BaWTeO5F2 [P21/c]
functional: r2SCAN
rms vibrational amplitude of barium along a single axis at T = 0 K: 0.042 Å
rms vibrational amplitude of tungsten along a single axis at T = 0 K: 0.032 Å
rms vibrational amplitude of tellurium along a single axis at T = 0 K: 0.034 Å
rms vibrational amplitude of oxygen along a single axis at T = 0 K: 0.062 Å
rms vibrational amplitude of fluorine along a single axis at T = 0 K: 0.067 Å

GaCrF3 [P-1]
functional: r²SCAN+U+rVV10
electron band mass: 0.58 m_0

Y2TiMoO8 [I-4]
functional: r2SCAN
high-frequency dielectric constant: 4.61
lattice contribution to the permittivity ε_latt: 12.5
refractive index: 2.15
birefringence δ: 0.071
below-gap reflectance: 0.133
optical polarizability: 19.0 Å³ per formula unit

K3Fe2Se4 [Pnma]
functional: r²SCAN+rVV10
bulk modulus: 25 GPa